Calculated properties

Within r²SCAN with HSE06 band edges, Mo deposited on GaN (10-10) (remark: this method failed its lab check) is found to have a Schottky barrier to the conduction band of 0.92 eV and a Schottky barrier to the valence band of 2.23 eV.

monolayer GaS/Co (10-10) was studied in r²SCAN+rVV10 with HSE06 band edges (remark: this method failed a lab check: a barrier's change between two contacts, against spectra), where its Schottky barrier to the conduction band equals 0.663 eV and its Schottky barrier to the valence band equals 2.612 eV.

orthorhombic Hf3AlN (001)/hexagonal ZnS (10-10) [4H polytype] was studied in r²SCAN+rVV10 with HSE06 band edges (remark: this method failed a lab check: a barrier's change between two metals on one substrate), where its Schottky barrier to the conduction band equals 0.67 eV and its Schottky barrier to the valence band equals 2.77 eV.

Within r²SCAN with HSE06 band edges, Lu deposited on InAs (110) (remark: this method failed a lab check: a barrier's change between two contacts on one III–V crystal; this method failed a lab check: a barrier's change between two nitrides or other such compounds on Si or Ge) is found to have a Schottky barrier to the conduction band of -0.392 eV and a Schottky barrier to the valence band of 0.641 eV.

Within r²SCAN+rVV10 with HSE06 band edges, cubic LuS (100)/tetragonal XeIF7 (001) (remark: this method failed a lab check: a barrier's change between two metals on one substrate) is found to have a Schottky barrier to the conduction band of 1.31 eV and a Schottky barrier to the valence band of 3.38 eV.

Within r²SCAN with HSE06 band edges, La3In deposited on CdS (10-10) (remark: this method failed its lab check) is found to have a Schottky barrier to the conduction band of -0.15 eV and a Schottky barrier to the valence band of 2.31 eV.

AuCu3-type TmIn3 (100)/rock-salt MgO (100) was studied in r²SCAN+rVV10 with HSE06 band edges (remark: this method failed a lab check: a barrier's change between two metals on one substrate; 4f levels left out), where its Schottky barrier to the conduction band equals 2.12 eV and its Schottky barrier to the valence band equals 4.58 eV.

Within r²SCAN+rVV10 with HSE06 band edges, orthorhombic SrRuO3 (100)/SiC (110) (F-43m) (remark: this method failed a lab check: a barrier's change between two metals on one substrate) is found to have a Schottky barrier to the conduction band of 1.00 eV and a Schottky barrier to the valence band of 1.22 eV.

Within r²SCAN+rVV10 with HSE06 band edges, monolayer WSSe (Se side down)/V (110) (remark: this method failed a lab check: a barrier's change between two contacts, against spectra) is found to have a Schottky barrier to the conduction band of 0.98 eV and a Schottky barrier to the valence band of 0.95 eV.

Within r²SCAN+rVV10 with HSE06 band edges, cubic YB12 (110)/pyrochlore La2Zr2O7 (110) (remark: this method failed a lab check: a barrier's change between two metals on one substrate) is found to have a Schottky barrier to the conduction band of 2.20 eV and a Schottky barrier to the valence band of 3.34 eV.

Within r²SCAN+rVV10 with HSE06 band edges, tetragonal TiH2 (101)/hexagonal AlN (11-20) (remark: this method failed a lab check: a barrier's change between two metals on one substrate) is found to have a Schottky barrier to the conduction band of 2.37 eV and a Schottky barrier to the valence band of 3.27 eV.

Within r²SCAN+rVV10 with HSE06 band edges, CaO (001) (rock salt type) covered by RuAl (110) is found to have a Schottky barrier to the conduction band of 2.26 eV.

Within r²SCAN with HSE06 band edges, TaMoN on diamond(111) (remark: this method failed its lab check) is found to have a Schottky barrier to the conduction band of 4.47 eV and a Schottky barrier to the valence band of 0.83 eV.

ScAl3 deposited on 3C-SiC (110) was studied in r²SCAN with HSE06 band edges (remark: this method failed its lab check), where its Schottky barrier to the conduction band equals 0.55 eV and its Schottky barrier to the valence band equals 1.67 eV.

Within r²SCAN+rVV10 with HSE06 band edges, cubic Mo3Ge (100)/monoclinic LaVO4 (001) (remark: this method failed a lab check: a barrier's change between two metals on one substrate) is found to have a Schottky barrier to the conduction band of 0.77 eV and a Schottky barrier to the valence band of 4.35 eV.

Within r²SCAN+rVV10 with HSE06 band edges, P4/mbm Nb3Si2(110) on C2/m SrBi2O4(100) (remark: this method failed a lab check: a barrier's change between two metals on one substrate) is found to have a Schottky barrier to the conduction band of 0.49 eV and a Schottky barrier to the valence band of 3.05 eV.